1. hexagonal Zr₂BiAs (P6₃/mmc, hexagonal), substitutional Sb impurity at the Bi site, on 1 of 8 sublattice sites: GGA-PBEsol density of states within about 0.4 eV of the Fermi level 0.330 states/eV per atom
2. monoclinic BaN₂ (C2/c, monoclinic): mBEEF density of states within about 0.4 eV of the Fermi level 0.537 states/eV per atom
3. cubic AuZnAs (P4̄3m, cubic): AM05 (remark: doubtful) density of states within about 0.4 eV of the Fermi level 0.430 states/eV per atom
4. FeMn2S4 (Cm), Ge substituting for Mn (6-fold site), 1 in 8: r²SCAN density of states within about 0.4 eV of the Fermi level 0.292 states/eV per atom, spin polarisation near the Fermi level 34.12 %, net spin moment of the cell 1.923 μB, largest spin moment on one atom 4.175 μB
5. tetragonal Ag₁₂Ga₃Sn (P4/mmm, tetragonal), substitutional Pb impurity at the Ga site (site 2 of 2), on 1 of 6 sublattice sites: HSE (remark: doubtful: it relaxed to a cell whose proportions differ from the given one's by over 8%) density of states within about 0.4 eV of the Fermi level 0.242 states/eV per atom
6. monoclinic La₄IrPdTe₂ (P2/m, monoclinic): optB88-vdW density of states within about 0.4 eV of the Fermi level 0.608 states/eV per atom
7. tetragonal Ti₃ZnAlIn (I4/mmm, tetragonal): HSE density of states within about 0.4 eV of the Fermi level 0.628 states/eV per atom, highest zone-centre vibration of the computed cell 290.6 cm⁻¹, energy of mixing from Ti3ZnAl2 and Ti3ZnIn2 in the P4/mmm structure 12.42 meV/atom
8. Pd3In (Pm-3m), Sr substituting for In, 1 in 8: optPBE-vdW density of states within about 0.4 eV of the Fermi level 0.776 states/eV per atom
9. TaFeSi (Pnma): GGA-PBEsol density of states within about 0.4 eV of the Fermi level 0.729 states/eV per atom
10. orthorhombic ordered In₀.₄Ga₀.₆Sb (F222, orthorhombic), substitutional Se impurity at the Sb site (next to 4 In and 2 Sb), on 1 of 15 sublattice sites: r²SCAN density of states within about 0.4 eV of the Fermi level 0.372 states/eV per atom
11. tetragonal TaV₂Ga (P4/mmm, tetragonal), substitutional Pb impurity at the Ga site, on 1 of 8 sublattice sites: GGA-PBEsol density of states within about 0.4 eV of the Fermi level 0.859 states/eV per atom
12. hexagonal Ti₃Pd₃Ge₂Si (P6̄2m, hexagonal): r2SCAN-L (remark: doubtful: the average over energy may be far from the value at the Fermi level itself, and can even change the other way) density of states within about 0.4 eV of the Fermi level 0.646 states/eV per atom
13. hexagonal Mg₂RuIn (P6₃/mmc, hexagonal), substitutional Cd impurity at the In site, on 1 of 8 sublattice sites: HSE density of states within about 0.4 eV of the Fermi level 0.401 states/eV per atom
14. tetragonal BaAg₃In₄ (P4/mmm, tetragonal), substitutional Cs impurity at the Ba site, on 1 of 4 sublattice sites: r²SCAN density of states within about 0.4 eV of the Fermi level 0.416 states/eV per atom
15. orthorhombic PdNiTe (Pnma, orthorhombic): LDA density of states within about 0.4 eV of the Fermi level 0.546 states/eV per atom
16. orthorhombic AgMnSnSe₄ (Imma, orthorhombic), neutral interstitial Sn, simulation box of 28 atoms: HSE density of states within about 0.4 eV of the Fermi level 0.203 states/eV per atom, spin polarisation near the Fermi level 44.07 %, net spin moment of the cell 16.47 μB, largest spin moment on one atom 4.279 μB